Y4Co3Cu (space group Pmm2)
functional: GGA-PBEsol
remark: the magnetic order is undecided
largest atomic moment: 0.78 μB
magnetisation: 0.00 T
size of the spin polarisation at Fermi level: 0.00 %
lead of parallel spins over the best other order: -3 meV per magnetic atom

Cr3Rh5 (space group Amm2)
functional: r²SCAN
remark: metallic, and in good metals electrons carry most of the heat
bulk over shear modulus: 1.88
longitudinal sound speed: 5.88 km/s
transverse sound speed: 3.28 km/s
mean sound speed: 3.65 km/s
Debye temperature: 456 K
minimum lattice thermal conductivity: 1.2 W/(m K)

(10-1) Sr5As2P6 surface (space group C2/m)
functional: the study of adsorption in HSE06 (starting from r2SCAN+rVV10's structures)
adsorption energy of O by HSE06: -0.25 eV

Ti2TaCo3 (space group Imma)
functional: GGA-PBEsol
density of states within about 0.4 eV of the Fermi level: 0.881 states/eV per atom
shear modulus (Hill average): 70.74 GPa
Young's modulus (Hill average): 191.0 GPa
Poisson's ratio (Hill average): 0.350
longitudinal speed of sound in a polycrystal: 5.612 km/s
transverse speed of sound in a polycrystal: 2.694 km/s

BaSr4Ti5O15 (space group P4/mmm)
functional: r²SCAN
field gradient Vzz (Ba): 1.37 ×10²¹ V/m²
field gradient's asymmetry (Ba): 0.00
quadrupole coupling size (Ba): 7.81 MHz
highest NQR line (Ba): 3.91 MHz

HfGe2Si3N8 (space group Pm)
functional: HSE06@PBE
calculated band gap: 3.98 eV

TiTa2Cr (space group P4/mmm)
functional: rSCAN
density of states within about 0.2 eV of the Fermi level: 1.423 states/eV per atom
mean Fermi velocity: 3.441 10⁵ m/s

CsNaPdBi2 (space group Cmcm)
functional: r2SCAN shifted to the HSE06 gap with spin–orbit coupling
calculated onset above band gap: 0.27 eV
onset of direct absorption at 10 per μm: 1.09 eV
direct absorption at 589 nm: 49 per μm
efficiency of an ideal solar cell 0.5 μm thick by direct absorption: 16.0 %

V3GaC (space group Cmcm)
functional: r²SCAN
superconducting gap: 0.28 meV
gap spread: 96 %
London penetration depth: 89 nm
coherence length: 130 nm
Sommerfeld coefficient with phonon enhancement: 9.5 mJ/(K² mol of formula units)
states of both spins at Fermi level: 0.53 per eV per atom

(11-20) In6Bi surface (space group R-3), terminated by a half layer of Bi, with In beneath
functional: r²SCAN
work function: 3.98 eV

AgIrS2 (space group P-3m1), on the lattice of NaIrS2
functional: r²SCAN
mean distance to the nearest neighbour: 2.523 Å
mean distance from the Ag site to its 8 nearest neighbours: 2.935 Å

Li3GaP2 (space group Cmce)
functional: r²SCAN
volume: 16.4 Å³/atom